Simulation summary

formula  symmetry  functional  result
Fe2Ge  I4/mmm  r2SCAN  cell volume V 76.22 Å³; number of atoms in the cell 6; volume per atom 12.70 Å³
Ca3Y3Ir4Ge2Si4  Amm2, orthorhombic  r2SCAN  unit-cell volume (32 atoms) 627.2 Å³; volume per atom 19.60 Å³
YAl3S6  Cc  r2SCAN+rVV10  cell volume V (Z = 4) 900.0 Å³
Cu2HgGeSe3Te  Cm  LDA  unit cell volume (Z = 2) 386.1 Å³
CsGdHgSe3  Cmcm  revPBE  unit cell volume (Z = 4) 842.9 Å³
SrSiOTeSe  P2_12_12_1, orthorhombic  HSE06+D3  conventional cell volume (20 atoms) 465.0 Å³; volume per atom 23.25 Å³
VInO3  R3c, rhombohedral  CHGNet 0.3.0 (machine-learned potential)  unit cell volume (hexagonal axes, Z = 6) 356.5 Å³
NaTiF4  Pbcn, orthorhombic  r2SCAN+U  cell volume V (Z = 4) 316.8 Å³
YGa2Ge2  I4/mmm, tetragonal  HISS  conventional cell volume 201.7 Å³; number of atoms in the cell 10; volume per atom 20.17 Å³
NaTa3O6  Immm, orthorhombic  r2SCANh  volume of the unit cell 470.0 Å³; number of atoms in the cell 40
Sc2H3Br3  R32, rhombohedral  SevenNet-0+D3(BJ) (machine-learned potential)  cell volume (hexagonal axes, 24 atoms) 395.3 Å³; volume per atom 16.47 Å³
CsKGa2Pb2  P4mm  PBEsol  volume of the conventional unit cell (6 atoms) 203.4 Å³
YRh3B2  P6/mmm  r2SCAN  cell volume (6 atoms) 78.48 Å³
calcium scandate  Fd-3m, cubic  r2SCAN  conventional cell volume 745.6 Å³; number of formula units Z 8
HfTiSi2O8  I-4  PBEsol  volume of the conventional unit cell (24 atoms) 221.0 Å³
Zr4Pt4PbGeSn2  Cm  PET-OMAD-S (machine-learned potential)  unit cell volume (Z = 2) 501.4 Å³; volume per atom 20.89 Å³
eta-AuSn4  Ccce  PBE+D3(BJ)  volume of the unit cell (Z = 4) 503.4 Å³; volume per atom 25.17 Å³
HfNb3Ga2N2  P3m1, trigonal  PBEsol  cell volume 113.7 Å³; number of formula units Z 1
Zn3CdO4  Cmm2  rev-vdW-DF2  unit cell volume 176.6 Å³; number of formula units Z 2
ruthenium(IV) oxide  C2/m, monoclinic  HISS  cell volume V (Z = 6) 198.0 Å³; volume per atom 11.00 Å³
RuCoNiAl3  P4mm, tetragonal  MS-B86bl  volume of the conventional unit cell (6 atoms) 73.65 Å³; volume per atom 12.28 Å³
Mg3Cd3S3TeSe2  P31m  PBE  unit cell volume (Z = 1) 330.0 Å³
HfCoPdIn  P4/nmm  MACE-MPA-0 (machine-learned potential)  volume of the conventional unit cell 131.9 Å³; number of atoms in the cell 8
Cu2HgSnSe4  P-42_1m, tetragonal  r2SCAN+rVV10  unit cell volume 390.4 Å³; number of formula units Z 2
ordered HfZr1.5Ti0.5In  Fmmm, orthorhombic  PET-OMat-S (machine-learned potential)  volume of the unit cell (32 atoms) 686.9 Å³; volume per atom 21.47 Å³
Rh2MoO6  P4_2/mnm, tetragonal  r2SCAN  cell volume V (18 atoms) 192.8 Å³
HfSe  P6_3/mmc, hexagonal  r2SCAN  unit-cell volume 76.40 Å³; number of atoms in the cell 4; volume per atom 19.10 Å³
InGaN2  P-4m2, tetragonal  PBE+D3  unit-cell volume 54.99 Å³; number of formula units Z 1
orthorhombic lanthanum gallate  Pnma, orthorhombic  HSE06  cell volume (Z = 4) 236.4 Å³
Au4PbSiP2Sb2  Amm2, orthorhombic  PBEsol  unit cell volume 457.1 Å³; number of atoms in the cell 20; volume per atom 22.86 Å³
Pr3Fe4Ge4  I-42m, tetragonal  PBE  cell volume V (22 atoms) 412.3 Å³
SrGdMn2O6  Cmmm, orthorhombic  PBE+U  unit cell volume 466.0 Å³; number of formula units Z 4